Calculated properties

Crystal; Space group; Method; Result
monoclinic Na2 Rb1 S3 Sb1 Se1; Cm; PBEsol; "volume of the conventional unit cell 445.4 Å³; number of formula units Z 2"
In2AlP3; I-4m2; r2SCAN; volume of the conventional unit cell (Z = 2) 286.3 Å³
CaCO3; P3221; r2SCAN; "volume of the conventional unit cell (Z = 3) 177.3 Å³; volume per atom 11.82 Å³"
monoclinic S2 Sn1 Zn1; C2; TM; "volume of the conventional unit cell (Z = 2) 177.3 Å³; volume per atom 22.16 Å³"
Sr6LiMgPd6; C2/m; r2SCAN; "volume of the conventional unit cell 722.0 Å³; number of atoms in the cell 28"
orthorhombic As4 Ga5 Sb1; Imm2; r2SCAN+D3(BJ); "volume of the conventional unit cell 470.7 Å³; number of formula units Z 2"
trigonal S2 Se1 Sn3; P-3m1; r2SCAN; "volume of the conventional unit cell 152.4 Å³; number of atoms in the cell 6; volume per atom 25.40 Å³"
rhombohedral Au1 Ba2 Ga1; R3m; r2SCAN+rVV10; "volume of the conventional unit cell (hexagonal axes) 478.6 Å³; number of formula units Z 3; volume per atom 39.88 Å³"
51R-SiC; R3m; PET-OMat-S (machine-learned potential); "volume of the conventional unit cell (hexagonal axes) 1070 Å³; number of atoms in the cell 102"
orthorhombic Nb1 W2; Fmmm; PBEsol; volume of the conventional unit cell (Z = 4) 194.3 Å³
trigonal Al2 As3 B1; P3m1; PBEsol; "volume of the conventional unit cell (Z = 1) 118.9 Å³; volume per atom 19.82 Å³"
AgBi2SnS5; Cmc21; r2SCAN+rVV10; "volume of the conventional unit cell 857.2 Å³; number of atoms in the cell 36"
monoclinic As2 Au1 Rb1; C2/m; r2SCAN+rVV10; "volume of the conventional unit cell (Z = 4) 444.0 Å³; volume per atom 27.75 Å³"
B2 PdAl; -; MS-PBEl; volume of the conventional unit cell (Z = 1) 28.47 Å³
rhombohedral K1 Rh1 Te2; R-3m; r2SCAN; volume of the conventional unit cell (hexagonal axes, Z = 3) 338.2 Å³
zinc-blende CdSe; F-43m; rev-vdW-DF2; "volume of the conventional unit cell 233.1 Å³; number of formula units Z 4; volume per atom 29.14 Å³"
tetragonal Hg1 Mg1 Zr1; P4/nmm; rSCAN; "volume of the conventional unit cell 129.2 Å³; number of atoms in the cell 6"
4H-GeC; P63mc; GFN1-xTB (tight binding); "volume of the conventional unit cell 99.40 Å³; number of formula units Z 4"
orthorhombic Ba1 Ca1 O6 Ti2; Amm2; PBE; "volume of the conventional unit cell 267.3 Å³; number of formula units Z 2; volume per atom 13.36 Å³"
tetragonal Al1 In5 Mg4; P4/m; r2SCAN; "volume of the conventional unit cell 225.3 Å³; number of formula units Z 1"
trigonal Li5 Si2 Zn2; P-3m1; r2SCAN+rVV10; "volume of the conventional unit cell 122.6 Å³; number of atoms in the cell 9; volume per atom 13.62 Å³"
trigonal Pb6 S5 Se1; P-3m1; MACE-MPA-0 (machine-learned potential); "volume of the conventional unit cell 332.9 Å³; number of formula units Z 1"
orthorhombic C1 Hf2 N3 Nb2; Pmmm; PET-OMAD-S (machine-learned potential); "volume of the conventional unit cell 89.07 Å³; number of atoms in the cell 8; volume per atom 11.13 Å³"
tetragonal Ca1 Cu4 Zn2; I4/mmm; HISS; "volume of the conventional unit cell (Z = 2) 213.9 Å³; volume per atom 15.28 Å³"
marcasite-type RuP2; Pnnm; AM05; "volume of the conventional unit cell (Z = 2) 85.07 Å³; volume per atom 14.18 Å³"
rhombohedral Ag4 Ca1 P2; R-3m; r2SCAN+D3(BJ); "volume of the conventional unit cell (hexagonal axes) 384.6 Å³; number of formula units Z 3; volume per atom 18.31 Å³"
rhombohedral Fe8 Ta3 Ti1; R3m; r2SCAN; volume of the conventional unit cell (hexagonal axes, Z = 3) 480.2 Å³
GaNCl; C2/m; LDA; "volume of the conventional unit cell (Z = 4) 258.2 Å³; volume per atom 21.52 Å³"
orthorhombic Hf1 O2 Sc2; Immm; MACE-MPA-0 (machine-learned potential); "volume of the conventional unit cell (10 atoms) 137.5 Å³; volume per atom 13.75 Å³"
LaPdSi; I41md; rev-vdW-DF2; "volume of the conventional unit cell 265.8 Å³; number of atoms in the cell 12; volume per atom 22.15 Å³"
cubic Br2 Pb1; Fm-3m; vdW-DF-cx; volume of the conventional unit cell (Z = 4) 388.8 Å³
CaHf7O15; P1; r2SCAN; volume of the conventional unit cell (46 atoms) 536.8 Å³